r²SCAN gives FePdAu2 (P4/mmm) an absolute local spin moment on Fe including SOC of 3.29 Bohr magnetons and a net spin magnetic moment including spin–orbit interaction of 3.37 μB per formula unit.
r²SCAN predicts that TaNiIrGa (I-4m2) has an absolute local spin moment on Ni including SOC of 0.64 Bohr magnetons, an absolute local spin moment on Ir including SOC of 0.16 Bohr magnetons and a net spin magnetic moment including spin–orbit interaction of 0.99 μB per formula unit.
r²SCAN predicts that CoCuSb (P4/nmm) has an absolute local spin moment on Co including SOC of 1.55 Bohr magnetons and a net spin magnetic moment including spin–orbit interaction of 1.42 μB per formula unit.
r²SCAN predicts that Sc₄FeTe (C2/c, no. 15) has an absolute local spin moment on Sc including SOC of 0.30 Bohr magnetons and an absolute local spin moment on Fe including SOC of 1.85 Bohr magnetons.
r²SCAN gives NiPt5 (C2/m) an absolute local spin moment on Ni including SOC of 1.13 Bohr magnetons, an absolute local spin moment on Pt including SOC of 0.26 Bohr magnetons and a net spin magnetic moment including spin–orbit interaction of 2.33 μB per formula unit.
r²SCAN+U predicts that Cr₃TeO₈ (P6₃mc, no. 186) has an absolute local spin moment on Cr including SOC of 2.21 Bohr magnetons and a net spin magnetic moment including spin–orbit interaction of 8.00 μB per formula unit.
r²SCAN+U gives Yb2Be2NiSi2O10 (P21/c) an absolute local spin moment on Yb including SOC of 0.85 Bohr magnetons, an absolute local spin moment on Ni including SOC of 1.69 Bohr magnetons and a net spin magnetic moment including spin–orbit interaction of 0.18 μB per formula unit.
r²SCAN+U predicts that Am₂Ti₃O₈ (C2/m, no. 12) has an absolute local spin moment on Am including SOC of 5.53 Bohr magnetons, an absolute local spin moment on Ti including SOC of 0.28 Bohr magnetons and a net spin magnetic moment including spin–orbit interaction of 13.69 μB per formula unit.
r²SCAN gives Sr8Sn2Si (C2/m) an absolute local spin moment on Sr including SOC of 0.13 Bohr magnetons and a net spin magnetic moment including spin–orbit interaction of 3.89 μB per formula unit.
r²SCAN predicts that K₂HgF₆ (P3̄m1, no. 164) has an absolute local spin moment on Hg including SOC of 0.57 Bohr magnetons and an absolute local spin moment on F including SOC of 0.23 Bohr magnetons.
r²SCAN gives ReP₂O₇ (P1̄, no. 2) an absolute local spin moment on Re including SOC of 1.44 Bohr magnetons.
r²SCAN+rVV10 predicts that RaCrAsO (P4/nmm, no. 129) has an absolute local spin moment on Cr including SOC of 3.25 Bohr magnetons, an absolute local spin moment on As including SOC of 0.26 Bohr magnetons, an absolute local spin moment on O including SOC of 0.25 Bohr magnetons and a net spin magnetic moment including spin–orbit interaction of 3.54 μB per formula unit.
r²SCAN gives Ti₂AlSn (P4/mmm, no. 123) an absolute local spin moment on Ti including SOC of 0.26 Bohr magnetons.
r²SCAN predicts that Pd14PtCu (Amm2) has an absolute local spin moment on Pt including SOC of 0.36 Bohr magnetons and a net spin magnetic moment including spin–orbit interaction of 5.08 μB per formula unit.
r²SCAN predicts that CoRhSb2 (Pnnm) has an absolute local spin moment on Co including SOC of 0.97 Bohr magnetons.
r²SCAN+rVV10 predicts that NiCoTe₂ (P4̄m2, no. 115) has an absolute local spin moment on Co including SOC of 1.62 Bohr magnetons.